{"formula": "FeO(OH)", "sg": "P212121", "measured": "FeO(OH) (goethite, Pnma): density 4.37 g/cm³", "xc": "DFT (PBE)", "volumetric mass density [g/cm^3]": 2.64, "ΔE vs. competing phases [meV/atom]": 42, "cohesive energy E_c [eV per atom]": 4.51}
{"formula": "Ba2BiNbO6", "sg": "R-3, #148", "xc": "r2SCAN+rVV10", "volumetric mass density [g/cm^3]": 7.15, "ΔE vs. competing phases [meV/atom]": 18, "cohesive energy E_c [eV per atom]": 5.85}